Na4UMo4O16 (space group I4_1/a, no. 88) by r2SCAN+U shifted to the HSE06 gap -> energy at which direct absorption first reaches 1 per micrometre 3.03 eV, theoretical absorption edge offset above E_g 0.01 eV, energy at which direct absorption first reaches 10 per micrometre 5.70 eV, direct optical absorption coefficient α at λ = 589 nm 0.00 per μm, theoretical maximum power conversion efficiency of a 0.5 μm thick solar cell from direct absorption 1.7 %
Cs3Br2F (space group Cmcm, no. 63) by r2SCAN+rVV10 -> V_zz at the F nucleus 0.27 ×10²¹ V/m², η_Q(F) 0.20
TiAsS4 (space group P2/m, no. 10) by r2SCAN+rVV10 -> elastic constant C44 7.2 GPa, elastic constant C55 10.8 GPa, elastic constant C66 57.2 GPa, elastic constant C15 2.2 GPa, elastic constant C25 -3.1 GPa, elastic constant C35 0.5 GPa
Fe7Ni3 (space group C2/m, no. 12), non-spin-polarized by DFT-r2SCAN -> volume per atom 10.1 Å³/atom
GdNiC2 (space group Amm2) by DFT-r2SCAN -> Ni quadrupolar coupling constant C_Q (absolute value) 4.80 MHz, highest nuclear quadrupole resonance frequency of nickel 2.54 MHz, V_zz at the C nucleus -2.98 ×10²¹ V/m², η_Q(C) 0.28
Li2Ba3Te2F4 (space group I4/mmm, no. 139) by HSEsol -> total magnetic moment per atom 0.00 μB/atom
Na2Te2O7 (space group Imma, no. 74) by DFT-r2SCAN -> highest infrared-active longitudinal optical mode frequency 838 1/cm
W2MoCr (space group Fm-3m, no. 225), with the lattice vectors of V2MoCr by DFT (LDA) -> total magnetic moment per atom 0.00 μB/atom
MgZrNi2Bi2 (space group I-42d) by DFT-r2SCAN -> formation energy relative to the convex hull 0.0 meV/atom, energy of cohesion 3.96 eV/atom, D_calc 8.99 g cm⁻³, formation energy with SOC -0.371 eV/atom
C5H3AgBrNO3S (space group C2/c, no. 15) by r2SCAN+rVV10 -> Br quadrupolar coupling constant C_Q (absolute value) 570 MHz, highest nuclear quadrupole resonance frequency of bromine 286 MHz
Rb2SnTeS5 (space group Cmc2_1, no. 36) by r2SCAN+rVV10 -> formation energy relative to the convex hull 34 meV/atom, energy of cohesion 3.29 eV/atom, D_calc 3.66 g cm⁻³, formation energy with SOC -0.728 eV/atom
Gd2Re3B6(110) (space group C2/c, no. 15), outermost layer GdB, subsurface ReB by DFT-r2SCAN -> surface energy per unit area 2.47 J m-2
Co2Ni3Al2(001) (space group C2/m, no. 12), 11.2 Å thick layer by WC -> total magnetic moment per atom 0.50 μB/atom
Rb3SmTb2S6 (space group C2/m, no. 12) by r2SCAN+rVV10 -> volume per atom 27.5 Å³/atom
CdZnGe2P4 (space group I-4), Fe on Ge's site by the study of a defect (r2SCAN, against HSE06's band edges) -> ΔH_f of the defect at E_F = E_VBM + E_g/2 in its most favorable growth limit 1.58 eV, defect formation energy at mid-gap on the lowest-energy site under the most favorable growth conditions 1.45 eV
K3Bi2(AsO4)3 (space group C2/c, no. 15) by DFT-r2SCAN -> energy offset between the first and second valence bands 0.00 eV
NaCa2Al4(CO3)4(OH)8Cl (space group P4/nmm) by r2SCAN+rVV10 shifted to the HSE06 gap -> energy at which direct absorption first reaches 1 per micrometre 7.43 eV, theoretical absorption edge offset above E_g 0.21 eV, energy at which direct absorption first reaches 10 per micrometre 8.16 eV, direct optical absorption coefficient α at λ = 589 nm 0.00 per μm, theoretical maximum power conversion efficiency of a 0.5 μm thick solar cell from direct absorption 0.0 %
Al4BP5 (space group R3m) by DFT-r2SCAN -> softest optical mode frequency at q = 0 (negative if unstable) 78.21 1/cm
SrNiPdSb2 (space group P4/nmm, no. 129) by DFT-r2SCAN -> CIE L* 71, redness (a*) 1, colour coordinate b* 12, CIELAB chroma 13
Ca3Ir2Zn3 (space group Pnma, no. 62) by DFT-r2SCAN -> Ca 3d partial density of states at the Fermi level per eV per Ca atom 0.31, Ir 5d partial density of states at the Fermi level per eV per Ir atom 0.39, Zn 3d partial density of states at the Fermi level per eV per Zn atom 0.011
In2GaAlSe6 (space group C2/c), (001) surface, 7.9 Å film by DFT-PBEsol -> CBM depth below vacuum 4.32 eV
K2TlTaSe4 (space group I-42m, no. 121) by DFT-PBEsol -> volume per atom 30.8 Å³/atom
KCo2PdBr8 (space group P-1, no. 2) by r2SCAN+U+rVV10 -> magnetization 0.17 T
P2TeS6 (space group R3, no. 146) by r2SCAN+rVV10 and r2SCAN -> max. longitudinal piezo coefficient e 1.01 C/m², longitudinal d_max 50.5 pC/N, largest shear piezoelectric strain coefficient 118 pC/N, magnitude of the hydrostatic piezoelectric coefficient d_h 2.2 pC/N, effective g_33 along the optimum direction 139 mV m/N, maximum k_t² 5.9 %
Ca2Rh4CuSb3 (space group P-4m2, no. 115) by DFT-r2SCAN -> worst-axis resistivity scaling figure of merit ρ_0 × λ 21.6 ×10⁻¹⁶ Ω m²
YMn2PbSi (space group I4mm) by MACE-MPA-0 (machine-learned potential) (remark: not the ground state) -> ΔH_f -0.21 eV/atom
VCoSb (space group F-43m, no. 216), P = 2.5 GPa by DFT-PBEsol -> theoretical E_gap 0.00 eV
Mn3GeS7 (space group P1) by r2SCAN+rVV10 -> m_e* 0.86 m_e
CsAgSnCl6 (space group P312, no. 149) by DFT-r2SCAN -> softest optical mode frequency at q = 0 (negative if unstable) 20.10 1/cm
Co2B (space group I4/mcm, no. 140), +1.6% isotropic strain within the (001) plane by MACE-MPA-0 (machine-learned potential) (remark: without LO-TO splitting) -> highest optical phonon frequency at Γ 471 1/cm
rhombohedral B(11-20)/cubic GaAs(110) interface by r2SCAN+rVV10 with HSE06 band edges -> valence band discontinuity ΔE_v (positive if higher in the film) 0.473 eV, conduction band discontinuity ΔE_c (positive if higher in the film) 1.22 eV
monoclinic ZrO2 (space group P2_1/c, no. 14), pair made of Sr at the Zr position and Sr at the Zr position by DFT-r2SCAN -> metastable (3−/4−) CTL above the VBM 1.00 eV